Simulation summary

Mg5PdAu4 (P4/mmm) / DFT (r2SCAN) / plasma frequency: 7.83 eV / rms Fermi velocity: 12.1 ×10⁵ m/s / resistivity times mean free path: 10.1 ×10⁻¹⁶ Ω m² / lowest plasma frequency: 7.39 eV / highest plasma frequency: 8.04 eV / resistivity times mean free path along best axis: 9.41 ×10⁻¹⁶ Ω m²
Pt₂TiScCa (I4̄m2) / DFT (r2SCAN) / interband ε2 (0.5 eV): 63 / interband ε2 (0.75 eV): 38 / interband ε2 (1 eV): 21 / interband ε2 (1.25 eV): 16 / interband ε2 (1.5 eV): 14 / interband ε2 (2 eV): 15
La5Al5Sn (P-6m2) / DFT (r2SCAN) / permittivity at 633 nm (ε1): 0.78 / permittivity at 633 nm (ε2): 25
Cmcm ZrGe2(010) on Fm-3m DyH2(111) / r2SCAN+rVV10 / work of separation: 2.38 J/m² / shortest distance across: 2.84 Å / contact potential: 2.38 eV
nickel(001) bonded to hafnium oxide (101) (tetragonal zirconia structure) / r2SCAN+rVV10 / spacing: 1.55 Å
calcium(111) bonded to aluminum nitride (112̄0) (wurtzite structure) / r2SCAN+rVV10 with HSE06 band edges / electron barrier: 2.68 eV
NH₄InCl₄ (I4₁/a) / r2SCAN+rVV10 / mean electron mass: 0.63 electron masses
Ni3Pt2 (R-3m) / DFT (r2SCAN) / plasma frequency: 6.55 eV / rms Fermi velocity: 5.58 ×10⁵ m/s / resistivity times mean free path: 7.51 ×10⁻¹⁶ Ω m² / lowest plasma frequency: 4.66 eV / highest plasma frequency: 7.31 eV / resistivity times mean free path along best axis: 5.99 ×10⁻¹⁶ Ω m²
K3Lu3Se4S2 (C2/m) / DFT (PBEsol) / bulk modulus: 42 GPa
AlZnHf₄C₂ (P6̄m2) / DFT (r2SCAN) / states at Fermi level with spin-orbit coupling: 0.42 per eV per atom / cohesive energy with spin-orbit coupling: 6.24 eV/atom
Y₆CO₂N₂ (C2/m) / hybrid DFT (HSE06) / theoretical band gap: 0.0 eV
SnCu₃F₈ (C222) / r2SCAN+U / theoretical band gap: 0.0 eV
SrAg2SiSe4 (I222), electrons / r2SCAN+SOC (remark: The undoped crystal's own electrons and holes change the coefficient by 10 μV/K or more up to 10¹⁸ per cm³ at 900 K, and the second set's often at heavier doping and lower temperature too. Those values hang on the gap, and on giving electrons and holes the same relaxation time. r2SCAN usually makes a gap too narrow. HSE06 gives these bands a gap of 0.97 eV) / Seebeck coefficient at 600 K (doping 1e+18 per cm³): -399 μV/K / Seebeck coefficient at 600 K (doping 1e+19 per cm³): -214 μV/K / Seebeck coefficient at 600 K (doping 1e+20 per cm³): -82 μV/K
Mn₃Li₂P₉O₂₈ (P1̄) / r2SCAN+U / theoretical band gap: 1.6 eV
CdI2-type hafnium(IV) selenide, mobile holes (h⁺) / r2SCAN+SOC (remark: The undoped crystal's own electrons and holes change the coefficient by 10 μV/K or more up to 10¹⁸ per cm³ at 600 K and up to 10¹⁹ at 900 K, and the second set's often at heavier doping and lower temperature too. Those values hang on the gap, and on giving electrons and holes the same relaxation time. r2SCAN usually makes a gap too narrow. HSE06 gives these bands a gap of 0.96 eV) / Seebeck coefficient at 300 K (doping 1e+18 per cm³): 462 μV/K / Seebeck coefficient at 300 K (doping 1e+19 per cm³): 274 μV/K / Seebeck coefficient at 300 K (doping 1e+20 per cm³): 120 μV/K / Seebeck coefficient at 300 K (doping 1e+21 per cm³): 30 μV/K
bismuth diselenide (C2/m), mobile holes (h⁺) / r2SCAN+SOC (remark: The undoped crystal's own electrons and holes change the coefficient by 10 μV/K or more up to 10¹⁸ per cm³ at 600 K and up to 10¹⁹ at 900 K, and the second set's often at heavier doping and lower temperature too. Those values hang on the gap, and on giving electrons and holes the same relaxation time. r2SCAN usually makes a gap too narrow. HSE06 gives these bands a gap of 0.70 eV) / highest power factor over relaxation time (300 K): 11 ×10¹⁰ W/(m K² s) / highest power factor over relaxation time (600 K): 32 ×10¹⁰ W/(m K² s) / highest power factor over relaxation time (900 K): 50 ×10¹⁰ W/(m K² s)